r²SCAN+rVV10 gives Rb2PdS2 (space group Immm) a unit cell volume of 258.6 Å³ and a number of atoms in the cell of 10.
PET-OMat-S (machine-learned potential) gives ZrTa (space group Pm-3m) a unit cell volume (2 atoms) of 40.79 Å³.
r2SCAN gives Mo2NbMg (space group P2/m) a unit cell volume (Z = 1) of 67.10 Å³ and a volume per atom of 16.78 Å³.
r2SCAN predicts that NaBiHf2O6 (space group C2/m) has a unit cell volume (Z = 2) of 329.9 Å³ and a volume per atom of 16.49 Å³.
PBEsol predicts that CuNiTe (space group F-43m) has a unit cell volume of 193.6 Å³, a number of formula units Z of 4 and a volume per atom of 16.14 Å³.
HSE06 predicts that AgMnSrP (space group P4/nmm) (remark: doubtful) has a unit cell volume of 186.2 Å³ and a number of formula units Z of 2.
PBEsol predicts that V2YLaO8 (space group I-4m2) has a unit cell volume of 336.7 Å³, a number of atoms in the cell of 24 and a volume per atom of 14.03 Å³.
r2SCAN predicts that GaFe (space group C2/m) has a unit cell volume (Z = 4) of 103.9 Å³ and a volume per atom of 12.99 Å³.
rev-vdW-DF2 predicts that TiSiSe2 (space group Pmm2) has a unit cell volume (Z = 1) of 80.77 Å³.
r²SCAN+SOC predicts that Zr2CN (space group Pmma) has a unit cell volume (Z = 2) of 100.3 Å³.
r²SCAN+SOC gives L12 InAg3 a unit cell volume of 73.35 Å³ and a number of atoms in the cell of 4.
PBEsol predicts that Al2Zn2Na (space group I4/mmm) has a unit cell volume (10 atoms) of 187.4 Å³.
r²SCAN+rVV10 gives Co2Se2BrCl (space group Pmm2) a unit cell volume (6 atoms) of 119.3 Å³.
r²SCAN+rVV10 predicts that InSbO2F4 (space group P21/c) has a unit cell volume (Z = 4) of 393.3 Å³.
r2SCAN gives CsRbO6Br2 (space group R3m) a unit cell volume (hexagonal axes, 30 atoms) of 571.9 Å³.
r2SCAN gives PdIrNb2 (space group P4/mmm) a unit cell volume (4 atoms) of 64.00 Å³.